We ran r2SCAN+SOC on niobium monocarbide in P6₃/mmc and found that its density of states within about 0.4 eV of the Fermi level is 0.371 states/eV per atom.

We ran r2SCAN on Pb4 Se5 Sn1 in R3̄m and found that its volume is 29 Å³ per atom.